Computed values

1. InBr₃ (space group C2/m): r2SCAN0 unit cell volume 525.8 Å³, number of atoms in the cell 16
2. VB (space group Fm3̄m): PBE unit cell volume (Z = 4) 78.43 Å³, volume per atom 9.804 Å³
3. Rb2Hg3Sn2S8 (space group P-1): optB88-vdW unit cell volume (15 atoms) 439.9 Å³
4. YGa₂N₃ (space group P3̄m1): r2SCAN+rVV10 unit cell volume (6 atoms) 66.21 Å³
5. Sc3InN4 (space group P4/nmm): r2SCAN unit cell volume 936.0 Å³, number of formula units Z 10
6. BaSrCuSb₂ (space group Cmc2₁): PBEsol unit cell volume (20 atoms) 633.7 Å³
7. HfSn4S9Se (space group Cm): rVV10 unit cell volume (30 atoms) 716.4 Å³
8. RbAgCrO4 (space group P3m1): r2SCAN+rVV10 unit cell volume (14 atoms) 218.0 Å³, volume per atom 15.57 Å³